V4InSn7 in Amm2 was studied in r2SCAN meta-GGA, where its volume equals 21.6 Å³ per atom.
A fluorine-for-oxygen substitution (FO) in monoclinic Li3Zn2SbO6 in C2/m (4i, frac. coords. 0.26 0 0.73, growth conditions minimizing the defect's E_form) was studied in r2SCAN with HSE06 band edges, where its formation energy with Fermi level at valence band top (charge +1) equals -1.74 eV and its formation energy with Fermi level at valence band top (charge -1) equals 5.74 eV.
P21/c MoO2(100) on P63/mmc LiNbO2(0001) was studied in r2SCAN+rVV10, where its shortest distance across equals 2.01 Å and its interface dipole equals 2.69 eV.
Mg2HgZnTe4 in Pmm2 (+1.6% biaxial strain in the (100) plane) was studied in r2SCAN meta-GGA, where its energy relative to the unstrained cell equals 3.766 meV/atom and its mean in-plane stress, positive in tension equals 1.139 GPa.